[r2SCAN+rVV10] CsCu2S2 [Imm2]: magnetic moment per atom = 0.00 Bohr magnetons per atom
[DFT (r2SCAN)] CrP2 [C2/m]: density = 5.04 g/cm³, energy relative to competing phases = 77 meV atom⁻¹, E_coh per atom = 3.77 eV atom⁻¹, density of states at the Fermi energy = 0.20 per eV per atom
[DFT (LDA)] cristobalite-type BPO4: me* = 0.60 mₑ
[DFT (r2SCAN)] AcPd3 [Pm-3m]: magnetic moment per atom = 0.00 Bohr magnetons per atom